r2SCAN+rVV10 gives BaSn₂TeSe₂ in P-3m1, no. 164 a crystallographic density D_x of 5.76 g/cm³, an energy relative to the most stable decomposition products of 83 meV atom⁻¹ and a cohesion energy of 3.83 eV per atom.
r2SCAN+rVV10 predicts that a-Al₂O₃-GeO₂-ZrO₂-La₂O₃ (molar ratio 24.2:40.3:25.5:10.1) (remark: a learned potential made the glass) has a mass density ρ_m of 4.61 g/cm³.
r2SCAN+rVV10 gives Ru₃In₂Sb₅ in I-43m, no. 217 a crystallographic density D_x of 9.25 g/cm³, an energy relative to the most stable decomposition products of 45 meV atom⁻¹ and a cohesion energy of 4.17 eV per atom.
r2SCAN+rVV10 predicts that Ru₂InSb₅ in P4/mmm, no. 123 has a crystallographic density D_x of 8.05 g/cm³, an energy relative to the most stable decomposition products of 264 meV atom⁻¹, a cohesion energy of 3.76 eV per atom and a total density of states (TDOS) at E_F of 0.23 per eV per atom.
r2SCAN meta-GGA gives SrMo₂O₆ in P2₁/m, no. 11 a crystallographic density D_x of 4.77 g/cm³, an energy relative to the most stable decomposition products of 266 meV atom⁻¹, a cohesion energy of 5.63 eV per atom and a total density of states (TDOS) at E_F of 0.21 per eV per atom.
r2SCAN meta-GGA gives HfRe in Pm-3m, no. 221 a crystallographic density D_x of 17.45 g/cm³, an energy relative to the most stable decomposition products of 20 meV atom⁻¹, a cohesion energy of 7.29 eV per atom and a total density of states (TDOS) at E_F of 0.66 per eV per atom.
r2SCAN+rVV10 gives PdCuP in P-62m a crystallographic density D_x of 8.31 g/cm³, a cohesion energy of 4.23 eV per atom and a total density of states (TDOS) at E_F of 0.329 per eV per atom.
r2SCAN+U predicts that Ca2FeMoO6 in P21/c has a crystallographic density D_x of 4.66 g/cm³ and an energy relative to the most stable decomposition products of 15 meV atom⁻¹.
DFT (PBEsol) gives USi₃ in Pm-3m, no. 221 a crystallographic density D_x of 8.46 g/cm³, an energy relative to the most stable decomposition products of -195 meV atom⁻¹ and a total density of states (TDOS) at E_F of 0.77 per eV per atom. In the lab, it shows a density of 8.12 g/cm³ (X-ray).
r2SCAN+rVV10 gives Sc4HfN4 in I4/m a crystallographic density D_x of 6.01 g/cm³, an energy relative to the most stable decomposition products of 59 meV atom⁻¹, a cohesion energy of 6.71 eV per atom and a total density of states (TDOS) at E_F of 0.26 per eV per atom.
r2SCAN meta-GGA predicts that akimotoite (MgSiO₃) has a crystallographic density D_x of 3.80 g/cm³, an energy relative to the most stable decomposition products of 109 meV atom⁻¹ and a cohesion energy of 5.94 eV per atom. In experiments on MgSiO3 (R-3), the density is 3.8 g/cm³ (ilmenite, 298 K).
r2SCAN+rVV10 gives SnSe₂ in Ibam, no. 72 (remark: elastically unstable) a crystallographic density D_x of 4.70 g/cm³. Experiment gives SnSe2 (trigonal, P-3m1) a density of 6.01 g/cm³.
DFT (PBEsol) gives Zr11Al7 in P-31m a crystallographic density D_x of 5.60 g/cm³, an energy relative to the most stable decomposition products of 53 meV atom⁻¹ and a total density of states (TDOS) at E_F of 0.82 per eV per atom.
r2SCAN meta-GGA gives ZrTi3C4 in Cmmm a crystallographic density D_x of 5.385 g/cm³, an average nearest-neighbour interatomic distance of 2.192 Å, a unit-cell edge length a of 6.270 Å, a b-axis length of 8.862 Å, a unit cell dimension c of 3.140 Å and a mean distance d_avg of the 6 nearest atoms from the Ti site of 2.202 Å.
r2SCAN+rVV10 predicts that Rb₂ZnFe₂Te₄ in Ibam, no. 72 has a crystallographic density D_x of 5.14 g/cm³ and a cohesion energy of 3.21 eV per atom.
r2SCAN meta-GGA predicts that Fe₈₄P₁₆ metallic glass (remark: a learned potential made the glass) has a mass density ρ_m of 7.20 g/cm³.
r2SCAN meta-GGA gives MgBe(SeO4)2 in P-4 a crystallographic density D_x of 2.92 g/cm³, an energy relative to the most stable decomposition products of 53 meV atom⁻¹ and a cohesion energy of 4.22 eV per atom.
r2SCAN meta-GGA predicts that AgPtCu2 in P2/m (3 + 3 superlattice) has a crystallographic density D_x of 12.67 g/cm³, an average nearest-neighbour interatomic distance of 2.653 Å, a unit-cell edge length a of 4.530 Å, a b-axis length of 8.375 Å, a unit cell dimension c of 4.728 Å and a ∠(a, c) of the conventional cell of 109.5 deg.
r2SCAN+D4 predicts that USb2O6 in C2/m has a crystallographic density D_x of 7.17 g/cm³ and an energy relative to the most stable decomposition products of 9 meV atom⁻¹.
r2SCAN meta-GGA predicts that Re₃Tc₅OsGe in Pmn2₁, no. 31 has a crystallographic density D_x of 15.23 g/cm³, an energy relative to the most stable decomposition products of 17 meV atom⁻¹, a cohesion energy of 6.64 eV per atom and a total density of states (TDOS) at E_F of 0.67 per eV per atom.
r2SCAN+rVV10 gives a-Se₇₈Ge₁₄As₈ (remark: a learned potential made the glass) a mass density ρ_m of 4.18 g/cm³.
r2SCAN meta-GGA gives GaRhF₆ in Imma, no. 74 a crystallographic density D_x of 3.60 g/cm³, an energy relative to the most stable decomposition products of 37 meV atom⁻¹ and a cohesion energy of 4.01 eV per atom.
r2SCAN+rVV10 predicts that ScVWO₇ in P-1, no. 2 has a crystallographic density D_x of 5.17 g/cm³, an energy relative to the most stable decomposition products of 48 meV atom⁻¹ and a cohesion energy of 6.54 eV per atom.
r2SCAN+D3(BJ) gives ZnAsSe₂S in P-1, no. 2 a crystallographic density D_x of 4.844 g/cm³, an average nearest-neighbour interatomic distance of 2.301 Å, a unit-cell edge length a of 6.233 Å, a b-axis length of 6.299 Å, a unit cell dimension c of 7.538 Å and a mean distance d_avg of the 4 nearest atoms from the As site of 2.300 Å.
r2SCAN+rVV10 predicts that a-ZrO₂-Ta₂O₅ (molar ratio 72.6:27.4) (remark: a learned potential made the glass) has a mass density ρ_m of 6.68 g/cm³.
r2SCAN meta-GGA predicts that Ti₂Cu₃ in P4/nmm, no. 129 has a crystallographic density D_x of 7.02 g/cm³, an energy relative to the most stable decomposition products of 2 meV atom⁻¹, a cohesion energy of 4.35 eV per atom and a total density of states (TDOS) at E_F of 0.30 per eV per atom.
r2SCAN+rVV10 predicts that GaGe2Sb in Pmma has a crystallographic density D_x of 5.44 g/cm³, an energy relative to the most stable decomposition products of 106 meV atom⁻¹, a cohesion energy of 3.48 eV per atom and a total density of states (TDOS) at E_F of 0.05 per eV per atom.
r2SCAN meta-GGA predicts that AgNpO₄ in R-3m, no. 166 has a crystallographic density D_x of 8.77 g/cm³, an energy relative to the most stable decomposition products of 62 meV atom⁻¹ and a cohesion energy of 5.08 eV per atom.
r2SCAN+rVV10 predicts that CuSbAs2 in I-42d has a crystallographic density D_x of 5.83 g/cm³, a cohesion energy of 3.20 eV per atom and a total density of states (TDOS) at E_F of 0.089 per eV per atom.
r2SCAN meta-GGA gives Dy2Fe12As7 in P-6 a crystallographic density D_x of 8.10 g/cm³, an energy relative to the most stable decomposition products of 93 meV atom⁻¹ and a total density of states (TDOS) at E_F of 0.53 per eV per atom.
r2SCAN meta-GGA predicts that RbBePO₄ in Pna2₁, no. 33 has a crystallographic density D_x of 3.39 g/cm³, an energy relative to the most stable decomposition products of -89 meV atom⁻¹ and a cohesion energy of 5.45 eV per atom.
r2SCAN meta-GGA gives SrPbLuTaO₆ in P2₁, no. 4 a crystallographic density D_x of 8.83 g/cm³, an energy relative to the most stable decomposition products of 6 meV atom⁻¹ and a cohesion energy of 6.44 eV per atom.